Computed values

## intermetallic CaIr2RhAl4 (10-10) surface (No. 166), t_film = 6.1 Å
HSE06 results
mean density of states in a window of roughly ±0.2 eV centred on EF: 0.290 states/eV per atom

## silver antimonide (Ag2Sb) (No. 15)
PBEsol results
mean density of states in a window of roughly ±0.2 eV centred on EF: 0.448 states/eV per atom
isotropic shear modulus μ (Hill approximation): 10.97 GPa
Hill-averaged Young's modulus: 31.65 GPa
orientationally averaged unscreened plasma frequency: 5.477 eV
⟨ρλ⟩ (orientational average): 12.26 10⁻¹⁶ Ω m²
ν (Hill average): 0.442

## intermetallic Co3CuIn2 (No. 156), at p = 4.5 GPa
BLYP results
mean density of states in a window of roughly ±0.2 eV centred on EF: 1.109 states/eV per atom
spin polarization near the Fermi level: -65.23 %
largest local magnetic moment (spin contribution): 1.480 Bohr magnetons

## magnesium titanium carbide (MgTi3C) (No. 221), with the lattice vectors of MgZr3C
r2SCAN results
mean density of states in a window of roughly ±0.2 eV centred on EF: 0.764 states/eV per atom

## intermetallic Ti3Co2Au3 (No. 189), shear strain of +1.12% between the [11-20] and [0001] directions
LAK results
mean density of states in a window of roughly ±0.2 eV centred on EF: 0.656 states/eV per atom

## AgCu (P4/mmm)
HSE06 results
mean density of states in a window of roughly ±0.2 eV centred on EF: 0.225 states/eV per atom

## L12 Pt3Sn (Pm-3m), +0.5% biaxial strain in the (111) plane
vdW-DF-C09 results
mean density of states in a window of roughly ±0.2 eV centred on EF: 0.314 states/eV per atom
Fermi velocity averaged over the Fermi surface: 3.013 10⁵ m/s
elastic strain energy: 0.881 meV/atom
mean biaxial stress (tension positive): 1.698 GPa

## intermetallic Pt5Au (No. 123), (001) plane strained biaxially by -2.4%
r2SCAN+SOC results
mean density of states in a window of roughly ±0.2 eV centred on EF: 1.207 states/eV per atom
mean biaxial stress (tension positive): -6.304 GPa

## anti-CdI2-type Ti2O (No. 164), shear strain of +1.5% between the [11-20] and [1-100] directions
BEEF-vdW results
mean density of states in a window of roughly ±0.2 eV centred on EF: 0.360 states/eV per atom
Fermi velocity averaged over the Fermi surface: 3.757 10⁵ m/s
elastic strain energy: 0.936 meV/atom
τ_shear: 1.752 GPa

## intermetallic La3In2Ga (No. 164), uniaxial strain ∥ [11-20]: -1.5%
LDA results
mean density of states in a window of roughly ±0.2 eV centred on EF: 0.675 states/eV per atom

## Hf2Ta3As4 (Cm)
PBEsol results
mean density of states in a window of roughly ±0.2 eV centred on EF: 0.542 states/eV per atom

## intermetallic Ti3Cr2 (No. 166), with the lattice vectors of Ti3Mo2
LAK results
mean density of states in a window of roughly ±0.2 eV centred on EF: 0.707 states/eV per atom

## In2GaBSb2As2 (No. 25), with the lattice vectors of In2GaBSb2P2
LAK results
mean density of states in a window of roughly ±0.2 eV centred on EF: 0.071 states/eV per atom

## In4NAs3 (No. 38)
r2SCAN results
mean density of states in a window of roughly ±0.2 eV centred on EF: 0.125 states/eV per atom

## Ru2RhNi2Ga5 (R-3m), +1% uniaxial strain along [0001]
OFR2 results
mean density of states in a window of roughly ±0.2 eV centred on EF: 0.415 states/eV per atom
elastic strain energy: 0.484 meV/atom
axial stress under uniaxial loading (tensile positive): 2.106 GPa

## Mo2GeSi3 (Amm2)
LDA results
mean density of states in a window of roughly ±0.2 eV centred on EF: 0.100 states/eV per atom

## hafnium gallium carbide (Hf2GaC) (No. 160), at p = 2 GPa
r2SCAN results
remark: doubtful: the average over energy may be far from the value at the Fermi level itself, and can even change the other way
mean density of states in a window of roughly ±0.2 eV centred on EF: 0.242 states/eV per atom

## intermetallic BaRhAg2In4 (No. 166)
PBEsol results
mean density of states in a window of roughly ±0.2 eV centred on EF: 0.410 states/eV per atom
isotropic shear modulus μ (Hill approximation): 23.98 GPa
Hill-averaged Young's modulus: 63.52 GPa
single-crystal elastic constant C11: 118.9 GPa
single-crystal elastic constant C12: 55.61 GPa
single-crystal elastic constant C13: 37.02 GPa

## Mo2Ge (P4/nmm)
vdW-DF2 results
mean density of states in a window of roughly ±0.2 eV centred on EF: 0.962 states/eV per atom

## intermetallic Ni2Al (No. 36), at p = 10 GPa
LDA results
mean density of states in a window of roughly ±0.2 eV centred on EF: 0.680 states/eV per atom

## intermetallic TaNb2Mo5 (No. 139)
r2SCAN results
mean density of states in a window of roughly ±0.2 eV centred on EF: 0.479 states/eV per atom

## scandium oxide (Sc6O) (No. 162)
optB88-vdW results
mean density of states in a window of roughly ±0.2 eV centred on EF: 1.499 states/eV per atom

## ScRu2GeP (No. 107), with the lattice vectors of LaRu2GeP
HSE06 results
mean density of states in a window of roughly ±0.2 eV centred on EF: 0.296 states/eV per atom

## FeCl2, sheet, two layers, parallel, Cl over a deeper Cl
LDA results
mean density of states in a window of roughly ±0.2 eV centred on EF: 0.897 states/eV per atom
spin polarization near the Fermi level: -100 %
largest local magnetic moment (spin contribution): 3.539 Bohr magnetons

## intermetallic V4In3 (No. 191)
HSE03 results
remark: not the ground state; doubtful
mean density of states in a window of roughly ±0.2 eV centred on EF: 0.790 states/eV per atom

## intermetallic TiNbWAl (110) surface (No. 99), t_film = 6.9 Å
HSE06 results
mean density of states in a window of roughly ±0.2 eV centred on EF: 0.525 states/eV per atom

## rhodium boride (Rh2B3) (No. 194)
SCAN results
mean density of states in a window of roughly ±0.2 eV centred on EF: 0.365 states/eV per atom

## CoB (P63/mmc)
HSE12s results
mean density of states in a window of roughly ±0.2 eV centred on EF: 0.131 states/eV per atom

## ZrTiSe2Te2 (No. 156), at p = 4.5 GPa
LDA results
mean density of states in a window of roughly ±0.2 eV centred on EF: 0.383 states/eV per atom

## CsRbCd2Bi2 (P4mm)
r2SCAN results
mean density of states in a window of roughly ±0.2 eV centred on EF: 0.090 states/eV per atom

## SmNi3B2 (P6/mmm)
PBEsol+SOC results
mean density of states in a window of roughly ±0.2 eV centred on EF: 1.597 states/eV per atom
largest local magnetic moment (spin contribution): 5.344 Bohr magnetons
maximum magnitude of the site-projected orbital moment: 2.025 Bohr magnetons

## intermetallic Ag5Al4 (No. 71)
r2SCAN results
mean density of states in a window of roughly ±0.2 eV centred on EF: 0.322 states/eV per atom